Task: estimate the DFT (r2SCAN) result for Ta4Ru2CoCu in #38.
Answer: DOS within ~0.2 eV of EF 0.566 states/eV per atom, spin polarization near the Fermi level 14.25 % and largest single-site spin moment (m_max) 1.709 μ_B

Task: estimate the DFT-PBEsol result for Cu3TaS3Te in R3m.
Answer: lowest zone-center optical phonon frequency (negative if imaginary) 80.01 cm-1, mean electronic dielectric constant ε∞ 7.437, average lattice thermal conductivity at 300 K 5.083 W/m-K, in-plane (⊥ c) lattice thermal conductivity at 300 K 5.028 W/m-K, κL,c(300 K) 5.193 W/m-K and average κL at 300 K (isotopically pure) 5.148 W/m-K